First-principles data

MgFeSn2O6 [P1], at 300 K by r2SCAN+U -> phonon thermal conductivity 9.0 W/m·K, lattice thermal conductivity κ_pure of isotopically pure material 9.1 W/m·K, phonon thermal conductivity for a grain size of 100 nm 5.0 W/m·K, lattice thermal diffusivity 3.3 mm²/s, volumetric heat capacity at constant volume 2.76 MJ/(m³ K), anharmonic phonon linewidth as a percentage of phonon frequency (weighted by heat capacity) 1.6
TaO(AsO4) [P4/n], at 600 K by r²SCAN -> κL along a 5.2 W/m·K, LTC along the b-axis 5.2 W/m·K, LTC along the c-axis 5.0 W/m·K
AgCuIn2S4 [I-4], at 300 K by r²SCAN -> κL along a 2.5 W/m·K, LTC along the b-axis 2.5 W/m·K, LTC along the c-axis 2.5 W/m·K
V6C5 [P3112], at 600 K by r²SCAN (remark: metallic, and in good metals electrons carry most of the heat; by PBEsol, their part is 13 W/(m K) at 300 K; the lattice part leaves out scattering by electrons, so may be too high) -> phonon thermal conductivity 20 W/m·K, lattice thermal conductivity κ_pure of isotopically pure material 20 W/m·K, phonon thermal conductivity for a grain size of 100 nm 12 W/m·K, lattice thermal diffusivity 5.3 mm²/s, volumetric heat capacity at constant volume 3.82 MJ/(m³ K), anharmonic phonon linewidth as a percentage of phonon frequency (weighted by heat capacity) 0.79
Ga2SbP [P-4m2], at 300 K by r2SCAN+rVV10 -> κL along a 31 W/m·K, LTC along the b-axis 31 W/m·K, LTC along the c-axis 24 W/m·K
zinc-blende beryllium polonide, at 600 K by r²SCAN -> phonon thermal conductivity 19 W/m·K, lattice thermal conductivity κ_pure of isotopically pure material 19 W/m·K, phonon thermal conductivity for a grain size of 100 nm 9.7 W/m·K, lattice thermal diffusivity 12 mm²/s, volumetric heat capacity at constant volume 1.57 MJ/(m³ K), anharmonic phonon linewidth as a percentage of phonon frequency (weighted by heat capacity) 1.7
monoclinic Cu2SiS3 [Cc], at 300 K by r²SCAN -> phonon thermal conductivity 4.5 W/m·K, lattice thermal conductivity κ_pure of isotopically pure material 4.5 W/m·K, phonon thermal conductivity for a grain size of 100 nm 2.0 W/m·K, lattice thermal diffusivity 2.2 mm²/s, volumetric heat capacity at constant volume 2.07 MJ/(m³ K), anharmonic phonon linewidth as a percentage of phonon frequency (weighted by heat capacity) 3.7; vs measured: thermal conductivity = 1.2 W/(m K) (low-temperature allotrope, polycrystal, 298 K)
PdO2 (palladium dioxide) [R-3m], at 300 K by r2SCAN+rVV10 -> phonon thermal conductivity 200 W/m·K, lattice thermal conductivity κ_pure of isotopically pure material 250 W/m·K, phonon thermal conductivity for a grain size of 100 nm 69 W/m·K, lattice thermal diffusivity 80 mm²/s, volumetric heat capacity at constant volume 2.56 MJ/(m³ K), anharmonic phonon linewidth as a percentage of phonon frequency (weighted by heat capacity) 0.20
ThNF (thorium nitride fluoride) [R-3m], at 600 K by r²SCAN -> phonon thermal conductivity 4.1 W/m·K, lattice thermal conductivity κ_pure of isotopically pure material 4.1 W/m·K, phonon thermal conductivity for a grain size of 100 nm 3.1 W/m·K, lattice thermal diffusivity 1.6 mm²/s, volumetric heat capacity at constant volume 2.51 MJ/(m³ K), anharmonic phonon linewidth as a percentage of phonon frequency (weighted by heat capacity) 3.7
Al2TeO6 [P42/mnm], at 300 K by r²SCAN -> κL along a 31 W/m·K, LTC along the b-axis 31 W/m·K, LTC along the c-axis 36 W/m·K
Sr4MgSi2N6 [Fddd], at 600 K by r²SCAN -> phonon thermal conductivity 2.2 W/m·K, lattice thermal conductivity κ_pure of isotopically pure material 2.3 W/m·K, phonon thermal conductivity for a grain size of 100 nm 2.0 W/m·K, lattice thermal diffusivity 0.91 mm²/s, volumetric heat capacity at constant volume 2.46 MJ/(m³ K), anharmonic phonon linewidth as a percentage of phonon frequency (weighted by heat capacity) 4.1
wurtsalt ZnZrN2, at 300 K by r²SCAN -> κL along a 8.3 W/m·K, LTC along the b-axis 8.3 W/m·K, LTC along the c-axis 7.5 W/m·K
MgWO4 (magnesium tungstate) [C2/c], at 600 K by r2SCAN+rVV10 -> LTC along the c-axis 3.9 W/m·K
HoFeO3 (holmium orthoferrite) [Pnma], at 600 K by r2SCAN+U -> phonon thermal conductivity 2.8 W/m·K, lattice thermal conductivity κ_pure of isotopically pure material 2.8 W/m·K, phonon thermal conductivity for a grain size of 100 nm 2.3 W/m·K, lattice thermal diffusivity 0.80 mm²/s, volumetric heat capacity at constant volume 3.49 MJ/(m³ K), anharmonic phonon linewidth as a percentage of phonon frequency (weighted by heat capacity) 5.5
MgZn2CrN4 [Pmn21], at 600 K by r²SCAN -> phonon thermal conductivity 11 W/m·K, lattice thermal conductivity κ_pure of isotopically pure material 11 W/m·K, phonon thermal conductivity for a grain size of 100 nm 5.7 W/m·K, lattice thermal diffusivity 3.3 mm²/s, volumetric heat capacity at constant volume 3.27 MJ/(m³ K), anharmonic phonon linewidth as a percentage of phonon frequency (weighted by heat capacity) 2.7
Ba2SrTeO6 [C2/m], at 300 K by r²SCAN -> κL along a 1.0 W/m·K, LTC along the b-axis 0.99 W/m·K, LTC along the c-axis 1.0 W/m·K
PdGeS3 [C2/m], at 600 K by r2SCAN+rVV10 -> phonon thermal conductivity 7.2 W/m·K, lattice thermal conductivity κ_pure of isotopically pure material 7.4 W/m·K, phonon thermal conductivity for a grain size of 100 nm 5.3 W/m·K, lattice thermal diffusivity 3.9 mm²/s, volumetric heat capacity at constant volume 1.87 MJ/(m³ K), anharmonic phonon linewidth as a percentage of phonon frequency (weighted by heat capacity) 1.6
CsLuSe2 [R-3m], at 300 K by r2SCAN+rVV10 -> phonon thermal conductivity 2.9 W/m·K, lattice thermal conductivity κ_pure of isotopically pure material 2.9 W/m·K, phonon thermal conductivity for a grain size of 100 nm 2.2 W/m·K, lattice thermal diffusivity 2.2 mm²/s, volumetric heat capacity at constant volume 1.32 MJ/(m³ K), anharmonic phonon linewidth as a percentage of phonon frequency (weighted by heat capacity) 1.4
ZnMnIrO6 [P-31c], at 600 K by r2SCAN+U -> phonon thermal conductivity 4.0 W/m·K, lattice thermal conductivity κ_pure of isotopically pure material 4.0 W/m·K, phonon thermal conductivity for a grain size of 100 nm 3.1 W/m·K, lattice thermal diffusivity 1.1 mm²/s, volumetric heat capacity at constant volume 3.64 MJ/(m³ K), anharmonic phonon linewidth as a percentage of phonon frequency (weighted by heat capacity) 3.4
SrScSi4N7 [P63mc], at 600 K by r²SCAN -> phonon thermal conductivity 6.0 W/m·K, lattice thermal conductivity κ_pure of isotopically pure material 6.0 W/m·K, phonon thermal conductivity for a grain size of 100 nm 4.4 W/m·K, lattice thermal diffusivity 1.9 mm²/s, volumetric heat capacity at constant volume 3.19 MJ/(m³ K), anharmonic phonon linewidth as a percentage of phonon frequency (weighted by heat capacity) 1.6
Ca2GaVO6 [P21/c], at 300 K by r²SCAN -> κL along a 4.1 W/m·K, LTC along the b-axis 4.0 W/m·K, LTC along the c-axis 4.3 W/m·K
Zr(AsO4)F [C2/m], at 600 K by r²SCAN -> κL along a 2.8 W/m·K, LTC along the b-axis 2.3 W/m·K, LTC along the c-axis 2.4 W/m·K
La2CoFeO6 [R-3], at 600 K by r2SCAN+U -> κL along a 1.8 W/m·K, LTC along the b-axis 1.8 W/m·K, LTC along the c-axis 1.9 W/m·K
BaCaPb [Pnma], at 300 K by r²SCAN -> phonon thermal conductivity 1.7 W/m·K, lattice thermal conductivity κ_pure of isotopically pure material 1.7 W/m·K, phonon thermal conductivity for a grain size of 100 nm 1.3 W/m·K, lattice thermal diffusivity 1.7 mm²/s, volumetric heat capacity at constant volume 1.04 MJ/(m³ K), anharmonic phonon linewidth as a percentage of phonon frequency (weighted by heat capacity) 1.1